Simulation summary

Q: What does DFT (r2SCAN) give for Y3PdCu2 (space group P4/mmm)?
A: The elastic tensor component C11 is 131 GPa, the elastic tensor component C12 is 57.4 GPa, the elastic tensor component C13 is 56.9 GPa, the elastic tensor component C33 is 127 GPa, the elastic tensor component C44 is 34.4 GPa and the elastic tensor component C66 is 37.0 GPa.

Task: estimate the DFT (r2SCAN) result for K2Ca(SO4)2·H2O (space group P21/m).
Answer: elastic tensor component C11 75.2 GPa, elastic tensor component C12 33.7 GPa, elastic tensor component C13 16.5 GPa, elastic tensor component C22 82.1 GPa, elastic tensor component C23 22.4 GPa and elastic tensor component C33 60.2 GPa

Task: estimate the DFT (r2SCAN) result for Ti2Nb3Mo4 (space group P-3m1).
Answer: elastic tensor component C11 246 GPa, elastic tensor component C12 166 GPa, elastic tensor component C13 155 GPa, elastic tensor component C33 293 GPa, elastic tensor component C44 60.4 GPa and elastic tensor component C14 -28.0 GPa

Q: What does r²SCAN+rVV10 give for Ba3Sr2CaTe6 (space group C2/m)?
A: The elastic tensor component C11 is 79.6 GPa, the elastic tensor component C12 is 11.9 GPa, the elastic tensor component C13 is 13.9 GPa, the elastic tensor component C22 is 60.8 GPa, the elastic tensor component C23 is 32.0 GPa and the elastic tensor component C33 is 59.4 GPa.

Task: estimate the DFT (r2SCAN) result for La3Ge3Si (space group Imm2).
Answer: elastic tensor component C11 130 GPa, elastic tensor component C12 62.7 GPa, elastic tensor component C13 22.3 GPa, elastic tensor component C22 124 GPa, elastic tensor component C23 39.1 GPa and elastic tensor component C33 153 GPa

Q: What does DFT (r2SCAN) give for Pd5Se (space group Cmmm)?
A: The elastic tensor component C44 is 30.1 GPa, the elastic tensor component C55 is 4.2 GPa and the elastic tensor component C66 is 52.6 GPa.

Task: estimate the DFT (r2SCAN) result for Sc3Ir2 (space group P-3m1).
Answer: elastic tensor component C11 181 GPa, elastic tensor component C12 97.4 GPa, elastic tensor component C13 106 GPa, elastic tensor component C33 167 GPa, elastic tensor component C44 57.0 GPa and elastic tensor component C14 -17.7 GPa

Q: What does DFT (r2SCAN) give for Co3MnN4 (space group I-42m)?
A: The elastic tensor component C11 is 209 GPa, the elastic tensor component C12 is 132 GPa, the elastic tensor component C13 is 124 GPa, the elastic tensor component C33 is 233 GPa, the elastic tensor component C44 is 81.2 GPa and the elastic tensor component C66 is 83.9 GPa.

Task: estimate the DFT (r2SCAN) result for AuScSnS3 (space group Cmcm).
Answer: elastic tensor component C44 17.6 GPa, elastic tensor component C55 25.5 GPa and elastic tensor component C66 31.9 GPa

Task: estimate the DFT (r2SCAN) result for ScCuAl (space group Imma).
Answer: elastic tensor component C44 68.5 GPa, elastic tensor component C55 66.0 GPa and elastic tensor component C66 62.3 GPa

Task: estimate the DFT (r2SCAN) result for InGaSn2 (space group P4/mmm).
Answer: elastic tensor component C11 55.4 GPa, elastic tensor component C12 45.4 GPa, elastic tensor component C13 42.9 GPa, elastic tensor component C33 55.8 GPa, elastic tensor component C44 13.8 GPa and elastic tensor component C66 4.8 GPa

Task: estimate the r²SCAN+U result for AgMnP2O7 (space group P2_1/c).
Answer: elastic tensor component C46 -8.1 GPa

Q: What does DFT (r2SCAN) give for Pd12In3Al (space group P4/mmm)?
A: The elastic tensor component C11 is 188 GPa, the elastic tensor component C12 is 151 GPa, the elastic tensor component C13 is 155 GPa, the elastic tensor component C33 is 187 GPa, the elastic tensor component C44 is 73.3 GPa and the elastic tensor component C66 is 71.6 GPa.

Task: estimate the r²SCAN+U result for NiIr3O6 (space group P2/m).
Answer: elastic tensor component C11 500 GPa, elastic tensor component C12 194 GPa, elastic tensor component C13 108 GPa, elastic tensor component C22 381 GPa, elastic tensor component C23 130 GPa and elastic tensor component C33 393 GPa

Q: What does r²SCAN+rVV10 give for Y2S3 (space group Ia-3)?
A: The elastic tensor component C11 is 103 GPa, the elastic tensor component C12 is 53.2 GPa and the elastic tensor component C44 is 29.6 GPa.

Q: What does DFT (r2SCAN) give for FeCo2B (space group Pnma)?
A: The elastic tensor component C11 is 329 GPa, the elastic tensor component C12 is 182 GPa, the elastic tensor component C13 is 159 GPa, the elastic tensor component C22 is 383 GPa, the elastic tensor component C23 is 165 GPa and the elastic tensor component C33 is 379 GPa.

Task: estimate the DFT (r2SCAN) result for KNaSmTaO5 (space group P4/nmm).
Answer: elastic tensor component C11 201 GPa, elastic tensor component C12 39.8 GPa, elastic tensor component C13 48.5 GPa, elastic tensor component C33 119 GPa, elastic tensor component C44 32.7 GPa and elastic tensor component C66 33.2 GPa

Task: estimate the DFT (r2SCAN) result for MnNiAl2 (space group P4/mmm).
Answer: elastic tensor component C11 239 GPa, elastic tensor component C12 21.6 GPa, elastic tensor component C13 116 GPa, elastic tensor component C33 148 GPa, elastic tensor component C44 133 GPa and elastic tensor component C66 48.8 GPa

Task: estimate the DFT (r2SCAN) result for Pd2AgGa (space group P4/mmm).
Answer: elastic tensor component C11 198 GPa, elastic tensor component C12 109 GPa, elastic tensor component C13 129 GPa, elastic tensor component C33 174 GPa, elastic tensor component C44 67.7 GPa and elastic tensor component C66 44.4 GPa

Task: estimate the DFT (r2SCAN) result for SrMg6Al2 (space group P4/mmm).
Answer: elastic tensor component C11 78.5 GPa, elastic tensor component C12 9.9 GPa, elastic tensor component C13 33.8 GPa, elastic tensor component C33 50.9 GPa, elastic tensor component C44 35.6 GPa and elastic tensor component C66 26.1 GPa

Task: estimate the DFT (r2SCAN) result for La3NiC4 (space group C2/m).
Answer: elastic tensor component C44 52.4 GPa, elastic tensor component C55 35.2 GPa, elastic tensor component C66 8.2 GPa, elastic tensor component C15 -31.1 GPa, elastic tensor component C25 3.7 GPa and elastic tensor component C35 12.8 GPa

Task: estimate the r²SCAN+U result for ScV2O6 (space group Cm).
Answer: elastic tensor component C44 20.8 GPa, elastic tensor component C55 74.3 GPa, elastic tensor component C66 40.1 GPa, elastic tensor component C15 7.6 GPa, elastic tensor component C25 -33.3 GPa and elastic tensor component C35 -28.6 GPa

Q: What does DFT (r2SCAN) give for Y8NiGa2 (space group C2/m)?
A: The elastic tensor component C46 is 5.7 GPa.

Task: estimate the DFT (r2SCAN) result for LaNiRuGa2 (space group I-4m2).
Answer: elastic tensor component C11 159 GPa, elastic tensor component C12 101 GPa, elastic tensor component C13 73.7 GPa, elastic tensor component C33 135 GPa, elastic tensor component C44 46.3 GPa and elastic tensor component C66 66.7 GPa

Task: estimate the r²SCAN+U result for Sr16Mn8O29 (space group P1).
Answer: elastic tensor component C11 224 GPa, elastic tensor component C12 73.2 GPa, elastic tensor component C13 72.0 GPa, elastic tensor component C22 193 GPa, elastic tensor component C23 66.9 GPa and elastic tensor component C33 188 GPa

Q: What does DFT (r2SCAN) give for MgRhIrIn (space group F-43m)?
A: The elastic tensor component C11 is 252 GPa, the elastic tensor component C12 is 129 GPa and the elastic tensor component C44 is 106 GPa.

Task: estimate the r²SCAN+rVV10 and r²SCAN result for KZnSb (space group P-6m2).
Answer: elastic tensor component C11 95.4 GPa, elastic tensor component C12 29.4 GPa, elastic tensor component C13 6.0 GPa, elastic tensor component C33 37.7 GPa and elastic tensor component C44 11.3 GPa

Q: What does DFT (r2SCAN) give for La5Mg2 (space group C2/m)?
A: The elastic tensor component C44 is 28.9 GPa, the elastic tensor component C55 is 17.4 GPa, the elastic tensor component C66 is 26.1 GPa, the elastic tensor component C15 is 7.5 GPa, the elastic tensor component C25 is -0.2 GPa and the elastic tensor component C35 is -7.5 GPa.

Q: What does DFT (r2SCAN) give for LaIn2 (space group Imma)?
A: The elastic tensor component C44 is 33.0 GPa, the elastic tensor component C55 is 36.1 GPa and the elastic tensor component C66 is 44.6 GPa.

Task: estimate the DFT (r2SCAN) result for Rh6IrGa (space group P4/mmm).
Answer: elastic tensor component C11 421 GPa, elastic tensor component C12 199 GPa, elastic tensor component C13 197 GPa, elastic tensor component C33 398 GPa, elastic tensor component C44 156 GPa and elastic tensor component C66 166 GPa

Q: What does DFT (r2SCAN) give for LaAg2BiS4 (space group P2/m)?
A: The elastic tensor component C46 is -10.5 GPa.

Q: What does DFT (r2SCAN) give for Sr2Ni3 (space group Cmce)?
A: The elastic tensor component C11 is 100 GPa, the elastic tensor component C12 is 43.4 GPa, the elastic tensor component C13 is 53.6 GPa, the elastic tensor component C22 is 77.5 GPa, the elastic tensor component C23 is 40.3 GPa and the elastic tensor component C33 is 101 GPa.